Ni₇Pt (space group No. 225)
functional: DFT (r2SCAN)
hull distance: 10 meV atom⁻¹
atomisation energy per atom: 4.82 eV per atom
DOS at EF: 1.11 per eV per atom
bare electronic specific heat coefficient γ: 20.88 mJ/(mol K²)
crystallographic density Dx: 11.15 g/cm³
DFT+SOC formation energy: -0.035 eV per atom

CaCoP (space group No. 129)
functional: r2SCAN+rVV10
hull distance: 97 meV atom⁻¹
atomisation energy per atom: 4.41 eV per atom
DOS at EF: 0.47 per eV per atom
bare electronic specific heat coefficient γ: 3.30 mJ/(mol K²)
crystallographic density Dx: 3.85 g/cm³

Ti₂PdSb (space group No. 123)
functional: DFT (r2SCAN)
hull distance: 66 meV atom⁻¹
atomisation energy per atom: 4.55 eV per atom
DOS at EF: 0.38 per eV per atom
bare electronic specific heat coefficient γ: 3.60 mJ/(mol K²)
crystallographic density Dx: 7.79 g/cm³
DFT+SOC formation energy: -0.543 eV per atom

Ni₅PdPt₆ (space group No. 71)
functional: DFT (r2SCAN)
hull distance: 17 meV atom⁻¹
atomisation energy per atom: 5.23 eV per atom
DOS at EF: 0.97 per eV per atom
bare electronic specific heat coefficient γ: 27.4 mJ/(mol K²)
crystallographic density Dx: 16.13 g/cm³
DFT+SOC formation energy: -0.103 eV per atom

Pd₇Zn₃ (space group No. 12)
functional: DFT (r2SCAN)
hull distance: 20 meV atom⁻¹
atomisation energy per atom: 3.72 eV per atom
DOS at EF: 0.40 per eV per atom
bare electronic specific heat coefficient γ: 9.3 mJ/(mol K²)
crystallographic density Dx: 10.82 g/cm³

Ni₃InSnSe₂ (space group No. 166)
functional: DFT (r2SCAN)
hull distance: 64 meV atom⁻¹
atomisation energy per atom: 3.85 eV per atom
DOS at EF: 0.49 per eV per atom
bare electronic specific heat coefficient γ: 7.98 mJ/(mol K²)
crystallographic density Dx: 7.88 g/cm³
DFT+SOC formation energy: -0.323 eV per atom

Rh₄InAs₃ (space group No. 44)
functional: DFT (r2SCAN)
hull distance: 0.0 meV atom⁻¹
atomisation energy per atom: 4.64 eV per atom
DOS at EF: 0.24 per eV per atom
bare electronic specific heat coefficient γ: 4.48 mJ/(mol K²)
crystallographic density Dx: 9.50 g/cm³

HfNi₁₂Ga₃ (space group No. 123)
functional: DFT (r2SCAN)
hull distance: 4 meV atom⁻¹
atomisation energy per atom: 4.75 eV per atom
DOS at EF: 0.56 per eV per atom
bare electronic specific heat coefficient γ: 21.0 mJ/(mol K²)
crystallographic density Dx: 9.89 g/cm³
DFT+SOC formation energy: -0.331 eV per atom

Sc₃RhIr₂ (space group No. 164)
functional: DFT (r2SCAN)
hull distance: 1 meV atom⁻¹
atomisation energy per atom: 6.41 eV per atom
DOS at EF: 0.26 per eV per atom
bare electronic specific heat coefficient γ: 3.72 mJ/(mol K²)
crystallographic density Dx: 10.4 g/cm³
DFT+SOC formation energy: -1.099 eV per atom

Sc3CuSn3 (space group C2/m)
functional: DFT (r2SCAN)
hull distance: 83 meV atom⁻¹
atomisation energy per atom: 4.25 eV per atom
DOS at EF: 0.58 per eV per atom
bare electronic specific heat coefficient γ: 9.59 mJ/(mol K²)
crystallographic density Dx: 6.05 g/cm³
DFT+SOC formation energy: -0.576 eV per atom

Th₃PaSe₄ (space group No. 139)
functional: r2SCAN+rVV10
hull distance: 45 meV atom⁻¹
atomisation energy per atom: 6.22 eV per atom
DOS at EF: 0.86 per eV per atom
bare electronic specific heat coefficient γ: 16.16 mJ/(mol K²)
crystallographic density Dx: 10.18 g/cm³
DFT+SOC formation energy: -1.626 eV per atom

Sc₂Ni₁₂As₇ (space group No. 174)
functional: DFT (r2SCAN)
hull distance: 0.0 meV atom⁻¹
atomisation energy per atom: 4.51 eV per atom
DOS at EF: 0.58 per eV per atom
bare electronic specific heat coefficient γ: 28.8 mJ/(mol K²)
crystallographic density Dx: 7.96 g/cm³